[HSE06] La3SbO7 (Cmcm): magnetization M = 0.00 μ_B/atom